Computed values

cubic Mn₂PdS₄ (space group Fd3̄m, #227) | r2SCAN | mass density 4.60 g/cm³ | E_compound − E_competing phases 48 meV per atom | cohesive energy per atom 3.94 eV per atom | density of states at the Fermi level 0.32 per eV per atom
cubic C₁₅Sc₆Ta₄Ti₆ (space group Im3̄m, #229) | r2SCAN | mass density 6.81 g/cm³ | E_compound − E_competing phases 13 meV per atom | cohesive energy per atom 7.25 eV per atom | density of states at the Fermi level 0.19 per eV per atom
tetragonal FeNiTe₂ (space group P4̄m2, #115) | r²SCAN+rVV10 | mass density 6.81 g/cm³
monoclinic Ag₃F₇V (space group Cm, #8) | PBEsol | mass density 5.452 g/cm³ | mean nearest-neighbour distance 1.969 Å | lattice parameter a 8.688 Å | b lattice parameter 7.103 Å | c 5.953 Å | lattice parameter β (conventional cell) 122.7 degrees
Ba2Pd4SnAs3 (space group P-4m2) | r2SCAN | mass density 7.93 g/cm³
tetragonal BS₄Tb₅ (space group I4/m, #87) | r²SCAN+rVV10 | mass density 7.42 g/cm³ | E_compound − E_competing phases 7 meV per atom | density of states at the Fermi level 0.26 per eV per atom
orthorhombic AlO₃Y | r2SCAN | mass density 5.35 g/cm³ | E_compound − E_competing phases -2 meV per atom | cohesive energy per atom 6.88 eV per atom [measured: density = 5.35 g/cm³ (orthorhombic, single crystal, undoped)]
La3ErO6 (space group R-3) | r2SCAN | mass density 6.52 g/cm³ | E_compound − E_competing phases 5 meV per atom
SrYScO4 (space group Pnma) | r2SCAN | mass density 5.03 g/cm³ | E_compound − E_competing phases 9 meV per atom | cohesive energy per atom 6.67 eV per atom
titanium barium niobium gallium oxide glass (Ba/(Ti+Ba+Nb+Ga) = 0.25, Nb/(Ti+Ba+Nb+Ga) = 0.14, Ga/(Ti+Ba+Nb+Ga) = 0.05) | r²SCAN+rVV10 (remark: a learned potential made the glass) | ρ 4.544 g/cm³ | Young's modulus E 83.586 GPa | average cation CN 6.220 | average distance between bonded atoms 2.244 Å | per-atom formation energy -3.262 eV per atom
monoclinic C₃IN (space group P2₁/m, #11) | HSE06+D3 | mass density 2.542 g/cm³ | mean nearest-neighbour distance 1.343 Å | lattice parameter a 5.606 Å | b lattice parameter 6.870 Å | c 6.018 Å | lattice parameter β (conventional cell) 94.21 degrees
orthorhombic KNdTe₃Zn (space group Cmcm, #63) | r2SCAN | mass density 4.99 g/cm³ | E_compound − E_competing phases 25 meV per atom
triclinic CoO₇Ta₂ (space group P1̄, #2) | r²SCAN+U+rVV10 | mass density 7.98 g/cm³ | E_compound − E_competing phases 75 meV per atom
spinel Na₂O₄W | r2SCAN | mass density 5.20 g/cm³ | E_compound − E_competing phases -78 meV per atom | cohesive energy per atom 5.41 eV per atom
TaMoV2GeSi (space group Pm) | r2SCAN | mass density 9.154 g/cm³ | mean nearest-neighbour distance 2.524 Å | lattice parameter a 6.911 Å | b lattice parameter 3.301 Å | c 7.626 Å | lattice parameter β (conventional cell) 90.40 degrees
KNaRuO4 (space group Pna21) | r2SCAN | mass density 3.79 g/cm³ | E_compound − E_competing phases 18 meV per atom | cohesive energy per atom 4.26 eV per atom
PdInSn (space group F-43m) | r2SCAN | mass density 8.50 g/cm³ | E_compound − E_competing phases -18 meV per atom | cohesive energy per atom 3.67 eV per atom | density of states at the Fermi level 0.33 per eV per atom
zinc silicon tin tungsten oxide glass (Si/(Zn+Si+Sn+W) = 0.21, Sn/(Zn+Si+Sn+W) = 0.17, W/(Zn+Si+Sn+W) = 0.15) | r²SCAN+rVV10 (remark: a learned potential made the glass) | ρ 5.46 g/cm³
tetragonal AsLaOPd (space group P4/nmm, #129) | r2SCAN | mass density 7.47 g/cm³ | E_compound − E_competing phases -43 meV per atom | cohesive energy per atom 5.50 eV per atom | density of states at the Fermi level 0.37 per eV per atom
orthorhombic O₇Ta₂Ti (space group Pnna, #52) | r²SCAN+rVV10 | mass density 7.62 g/cm³ | E_compound − E_competing phases 31 meV per atom | cohesive energy per atom 7.33 eV per atom
hexagonal CrPb₃S₅ (space group P6₃/mcm, #193) | r2SCAN | mass density 7.01 g/cm³ | E_compound − E_competing phases 130 meV per atom | cohesive energy per atom 3.56 eV per atom | density of states at the Fermi level 0.06 per eV per atom
2H-MoS₂ | r²SCAN+rVV10 | mass density 4.86 g/cm³ | E_compound − E_competing phases 5 meV per atom | cohesive energy per atom 5.02 eV per atom [measured: density = 5.06 g/cm³ (hexagonal, molybdenite, 288 K), cohesive energy = 5.13 eV per atom (heats of formation)]
orthorhombic HfSc₃ (space group Pmmn, #59) | r2SCAN | mass density 5.446 g/cm³ | mean nearest-neighbour distance 3.169 Å | lattice parameter a 5.103 Å | b lattice parameter 6.572 Å | c 5.698 Å | mean Hf–neighbor distance (12 nearest neighbors) 3.230 Å
orthorhombic OZn₂ (space group Cmc2₁, #36) | r2SCAN | mass density 6.29 g/cm³ | E_compound − E_competing phases 31 meV per atom | cohesive energy per atom 2.99 eV per atom | density of states at the Fermi level 0.10 per eV per atom
amorphous Ge37Se46Te17 | r²SCAN+rVV10 (remark: a learned potential made the glass) | ρ 4.674 g/cm³ | Young's modulus E 21.522 GPa | average coordination number 2.720 | average distance between bonded atoms 2.464 Å | per-atom formation energy -0.122 eV per atom
Ba2Pt3InSn4 (space group P-4m2) | r2SCAN | mass density 9.52 g/cm³
monoclinic ordered GeSe₀.₅S₁.₅ (space group Cm, #8) | r²SCAN+rVV10 | mass density 3.32 g/cm³
ZnNi5 (space group P-62m) | PBEsol | mass density 9.244 g/cm³ | mean nearest-neighbour distance 2.457 Å | lattice parameter a 4.287 Å | c 4.051 Å | average distance from the Zn site to its 12 nearest neighbors 2.487 Å
rhombohedral NbSSe (space group R3̄m, #166) | rev-vdW-DF2 | mass density 5.492 g/cm³ | mean nearest-neighbour distance 2.543 Å | lattice parameter a 3.397 Å | c 74.04 Å | average distance from the Nb site to its 6 nearest neighbors 2.544 Å
A-site-ordered perovskite Cu₃LaO₁₂V₄ | r2SCAN | mass density 6.07 g/cm³ | E_compound − E_competing phases 60 meV per atom | cohesive energy per atom 5.70 eV per atom | density of states at the Fermi level 0.32 per eV per atom
Ruddlesden–Popper O₇Sr₃V₂ | r²SCAN+U | mass density 5.24 g/cm³ | E_compound − E_competing phases 7 meV per atom
orthorhombic GeNbSb (space group Pnma, #62) | r2SCAN | mass density 8.28 g/cm³ | E_compound − E_competing phases 35 meV per atom | cohesive energy per atom 4.62 eV per atom | density of states at the Fermi level 0.17 per eV per atom